DFT results

orthorhombic B$_3$H$_{12}$KSr [No. 33] / DFT (r2SCAN) / vibrational contribution to the entropy at 50 K: 31 J/(mol K) / vibrational contribution to the entropy at 100 K: 83 J/(mol K) / vibrational contribution to the entropy at 200 K: 173 J/(mol K) / vibrational contribution to the entropy at 298 K: 243 J/(mol K) / vibrational contribution to the entropy at 600 K: 401 J/(mol K) / vibrational contribution to the entropy at 1000 K: 556 J/(mol K)
rhombohedral Al$_2$O$_7$Sb$_2$Sr [No. 155] / DFT (r2SCAN) / vibrational contribution to the entropy at 50 K: 28 J/(mol K) / vibrational contribution to the entropy at 100 K: 80 J/(mol K) / vibrational contribution to the entropy at 200 K: 178 J/(mol K) / vibrational contribution to the entropy at 298 K: 257 J/(mol K) / vibrational contribution to the entropy at 600 K: 432 J/(mol K) / vibrational contribution to the entropy at 1000 K: 576 J/(mol K)
CaCrB3O7 [Cmme] / r²SCAN+U / vibrational contribution to the entropy at 50 K: 4 J/(mol K) / vibrational contribution to the entropy at 100 K: 22 J/(mol K) / vibrational contribution to the entropy at 200 K: 73 J/(mol K) / vibrational contribution to the entropy at 298 K: 130 J/(mol K) / vibrational contribution to the entropy at 600 K: 277 J/(mol K) / vibrational contribution to the entropy at 1000 K: 413 J/(mol K)
hexagonal GaO$_3$Y [No. 185] / DFT (r2SCAN) / vibrational contribution to the entropy at 50 K: 4.0 J/(mol K) / vibrational contribution to the entropy at 100 K: 19.0 J/(mol K) / vibrational contribution to the entropy at 200 K: 57.5 J/(mol K) / vibrational contribution to the entropy at 298 K: 92.5 J/(mol K) / vibrational contribution to the entropy at 600 K: 168.0 J/(mol K) / vibrational contribution to the entropy at 1000 K: 229.0 J/(mol K)
orthorhombic CuSScSe$_2$Sr [No. 63] / DFT (r2SCAN) / vibrational contribution to the entropy at 50 K: 22.2 J/(mol K) / vibrational contribution to the entropy at 100 K: 73.8 J/(mol K) / vibrational contribution to the entropy at 200 K: 155.4 J/(mol K) / vibrational contribution to the entropy at 298 K: 210.6 J/(mol K) / vibrational contribution to the entropy at 600 K: 312.0 J/(mol K) / vibrational contribution to the entropy at 1000 K: 387.6 J/(mol K)
BaSrAg2As2 [P-3m1] / r²SCAN+rVV10 / vibrational contribution to the entropy at 50 K: 42.0 J/(mol K) / vibrational contribution to the entropy at 100 K: 111.0 J/(mol K) / vibrational contribution to the entropy at 200 K: 202.8 J/(mol K) / vibrational contribution to the entropy at 298 K: 260.4 J/(mol K) / vibrational contribution to the entropy at 600 K: 363.6 J/(mol K) / vibrational contribution to the entropy at 1000 K: 439.2 J/(mol K)
cubic Al$_2$HgS$_4$ [No. 227] / DFT (r2SCAN) / vibrational contribution to the entropy at 50 K: 20.3 J/(mol K) / vibrational contribution to the entropy at 100 K: 56.7 J/(mol K) / vibrational contribution to the entropy at 200 K: 130.9 J/(mol K) / vibrational contribution to the entropy at 298 K: 188.3 J/(mol K) / vibrational contribution to the entropy at 600 K: 302.4 J/(mol K) / vibrational contribution to the entropy at 1000 K: 389.9 J/(mol K)
tetragonal AsBiOSr$_4$ [No. 107] / r²SCAN+rVV10 / vibrational contribution to the entropy at 50 K: 46.2 J/(mol K) / vibrational contribution to the entropy at 100 K: 119.0 J/(mol K) / vibrational contribution to the entropy at 200 K: 219.1 J/(mol K) / vibrational contribution to the entropy at 298 K: 284.2 J/(mol K) / vibrational contribution to the entropy at 600 K: 402.5 J/(mol K) / vibrational contribution to the entropy at 1000 K: 491.4 J/(mol K)
monoclinic FeKMo$_2$O$_8$ [No. 15] / r²SCAN+U / vibrational contribution to the entropy at 50 K: 34 J/(mol K) / vibrational contribution to the entropy at 100 K: 94 J/(mol K) / vibrational contribution to the entropy at 200 K: 202 J/(mol K) / vibrational contribution to the entropy at 298 K: 286 J/(mol K) / vibrational contribution to the entropy at 600 K: 462 J/(mol K) / vibrational contribution to the entropy at 1000 K: 606 J/(mol K)
monoclinic Ge$_2$Li$_4$N$_6$Sr$_3$ [No. 12] / DFT (r2SCAN) / vibrational contribution to the entropy at 50 K: 22 J/(mol K) / vibrational contribution to the entropy at 100 K: 80 J/(mol K) / vibrational contribution to the entropy at 200 K: 200 J/(mol K) / vibrational contribution to the entropy at 298 K: 303 J/(mol K) / vibrational contribution to the entropy at 600 K: 528 J/(mol K) / vibrational contribution to the entropy at 1000 K: 711 J/(mol K)
trigonal B$_2$F$_2$O$_3$Pb [No. 157] / DFT (r2SCAN) / vibrational contribution to the entropy at 50 K: 13.6 J/(mol K) / vibrational contribution to the entropy at 100 K: 39.2 J/(mol K) / vibrational contribution to the entropy at 200 K: 87.2 J/(mol K) / vibrational contribution to the entropy at 298 K: 129.6 J/(mol K) / vibrational contribution to the entropy at 600 K: 232.0 J/(mol K) / vibrational contribution to the entropy at 1000 K: 324.0 J/(mol K)
hexagonal Fe$_3$Y [No. 194] / DFT (r2SCAN) / vibrational contribution to the entropy at 50 K: 8.8 J/(mol K) / vibrational contribution to the entropy at 100 K: 38.0 J/(mol K) / vibrational contribution to the entropy at 200 K: 91.2 J/(mol K) / vibrational contribution to the entropy at 298 K: 127.6 J/(mol K) / vibrational contribution to the entropy at 600 K: 195.2 J/(mol K) / vibrational contribution to the entropy at 1000 K: 245.6 J/(mol K)
Cr3B2 [P4/mbm] / DFT (r2SCAN) / vibrational contribution to the entropy at 50 K: 1.0 J/(mol K) / vibrational contribution to the entropy at 100 K: 10.0 J/(mol K) / vibrational contribution to the entropy at 200 K: 42.5 J/(mol K) / vibrational contribution to the entropy at 298 K: 74.5 J/(mol K) / vibrational contribution to the entropy at 600 K: 147.5 J/(mol K) / vibrational contribution to the entropy at 1000 K: 207.5 J/(mol K)
orthorhombic Cu$_3$S$_2$TaTe$_2$ [No. 35] / DFT (r2SCAN) / vibrational contribution to the entropy at 50 K: 39.2 J/(mol K) / vibrational contribution to the entropy at 100 K: 107.2 J/(mol K) / vibrational contribution to the entropy at 200 K: 214.4 J/(mol K) / vibrational contribution to the entropy at 298 K: 286.4 J/(mol K) / vibrational contribution to the entropy at 600 K: 420.8 J/(mol K) / vibrational contribution to the entropy at 1000 K: 521.6 J/(mol K)
orthorhombic Cl$_7$Dy$_2$Rb [No. 62] / r²SCAN+rVV10 / vibrational contribution to the entropy at 50 K: 62 J/(mol K) / vibrational contribution to the entropy at 100 K: 152 J/(mol K) / vibrational contribution to the entropy at 200 K: 289 J/(mol K) / vibrational contribution to the entropy at 298 K: 381 J/(mol K) / vibrational contribution to the entropy at 600 K: 550 J/(mol K) / vibrational contribution to the entropy at 1000 K: 677 J/(mol K)
rhombohedral Ag$_6$F$_8$Mg [No. 148] / DFT (r2SCAN) / vibrational contribution to the entropy at 50 K: 86 J/(mol K) / vibrational contribution to the entropy at 100 K: 210 J/(mol K) / vibrational contribution to the entropy at 200 K: 400 J/(mol K) / vibrational contribution to the entropy at 298 K: 532 J/(mol K) / vibrational contribution to the entropy at 600 K: 783 J/(mol K) / vibrational contribution to the entropy at 1000 K: 970 J/(mol K)